Calculated properties

| Formula | Symmetry | Functional | Constant-volume specific heat capacity at 298 K [J g⁻¹ K⁻¹] |
|---|---|---|---|
| orthorhombic BaAg₂TiO₄ | I222, no. 23 | r2SCAN | 0.362 |
| rhombohedral Cr₂(SO₄)₃ | R3̄, no. 148 | r²SCAN+U | 0.669 |
| HfZrO4 | P-1 | r2SCAN | 0.338 |
| triclinic C₁₆H₁₀CdN₆S₂ | P1̄, no. 2 | r²SCAN+rVV10 | 0.799 |
| orthorhombic Ba₂PO₃N | Pnma, no. 62 | r2SCAN | 0.353 |
| Li2NbO3 | C2/m | r2SCAN | 0.739 |
| monoclinic NaMo₂(PO₄)₃ | C2, no. 5 | r²SCAN+U | 0.596 |
| Ge2SeS | P21/m | r²SCAN+rVV10 | 0.367 |
| monoclinic KErW₂O₈ | C2/c, no. 15 | r2SCAN | 0.321 |
| SrAg2SiS4 | I222 | r2SCAN | 0.391 |
| orthorhombic NaB₃H₈ | Pmn2₁, no. 31 | r²SCAN+rVV10 | 1.82 |
| hexagonal PdO₂ | P6₃mc, no. 186 | r²SCAN+rVV10 | 0.377 |